DFT results

r2SCAN gives Ni₂Rh (P2₁/m) a cell volume of 71.10 Å³ and a number of formula units Z of 2.
r2SCAN+U gives Rb₂CrO₃ (Pbcn) a cell volume of 408.7 Å³ and a number of formula units Z of 4.
LDA gives Sr2HfSnO6 (Fm-3m) a cell volume of 531.0 Å³, a number of atoms in the cell of 40 and a volume per atom of 13.27 Å³.
r2SCAN predicts that Mn₂CoAs₃ (P6₃/mmc) has a cell volume (Z = 2) of 195.1 Å³.
r2SCAN gives NbRuIrMo (Pmmm) a cell volume (Z = 1) of 60.82 Å³ and a volume per atom of 15.21 Å³.
PBE gives alpha-Cd₃As₂ (I4₁/acd) a cell volume of 4299 Å³, a number of formula units Z of 32 and a volume per atom of 26.87 Å³.
LDA predicts that Al₄N₂AsSb (Pmm2) has a cell volume (8 atoms) of 129.1 Å³.
r2SCAN gives Sr₂(BH₄)I₃ (Pm) a cell volume (10 atoms) of 264.7 Å³.
rVV10 predicts that CdSn₅S₆ (Pm) has a cell volume (Z = 1) of 301.3 Å³.
r2SCAN+rVV10 predicts that Ba4SbPO (I4mm) has a cell volume of 475.6 Å³ and a number of atoms in the cell of 14.
BLYP gives Zr₃Sc₃Sn₂ (Fmmm) a cell volume (Z = 4) of 747.9 Å³ and a volume per atom of 23.37 Å³.
MACE-MPA-0 (machine-learned potential) gives FePdS₂ (P6̄m2) a cell volume of 61.40 Å³, a number of formula units Z of 1 and a volume per atom of 15.35 Å³.
PET-OMat-S (machine-learned potential) predicts that bismoclite (BiOCl) has a cell volume of 120.4 Å³, a number of formula units Z of 2 and a volume per atom of 20.07 Å³.
PBEsol gives Co₂Pt₃Ni₃ (Pmmm) a cell volume of 98.42 Å³ and a number of formula units Z of 1.
PET-OMat-S (machine-learned potential) predicts that TaPtAl (Imma) has a cell volume of 189.6 Å³, a number of atoms in the cell of 12 and a volume per atom of 15.80 Å³.
r2SCAN+rVV10 gives Hf₃Ru₂Cu (P4/mmm) a cell volume (Z = 1) of 99.95 Å³ and a volume per atom of 16.66 Å³.
r2SCAN predicts that LiCaNb (P4/nmm) has a cell volume of 457.2 Å³ and a number of atoms in the cell of 18.
r2SCAN predicts that ZrMn₁₀Si₂ (P2₁) has a cell volume (Z = 2) of 361.7 Å³.
PBEsol predicts that Cs₃RuO₄ (I4/mmm) has a cell volume (16 atoms) of 352.2 Å³ and a volume per atom of 22.01 Å³.
rev-vdW-DF2 gives SnZnS₂ (P6̄m2) a cell volume of 218.7 Å³ and a number of atoms in the cell of 8.
SevenNet-0+D3(BJ) (machine-learned potential) gives ZnSnO₂ (Imma) a cell volume of 255.3 Å³ and a number of atoms in the cell of 16.
HSEsol gives CaZnSiO₄ (Pnma) a cell volume (28 atoms) of 336.0 Å³.
r2SCAN+rVV10 predicts that Sn2BiTaO6 (Pmm2) has a cell volume of 160.8 Å³ and a number of atoms in the cell of 10.
r2SCAN+D3 gives TiAl3-type TaPd₃ a cell volume of 119.6 Å³ and a number of atoms in the cell of 8.